{"compound": "ZnCN2", "space_group": "No. 122", "system": "absolute temperature 600 K", "method": "DFT-r2SCAN", "median free path (heat carriers) [nm]": 17, "median speed (heat carriers) [km/s]": 2.4, "median lifetime (heat carriers) [ps]": 6.4}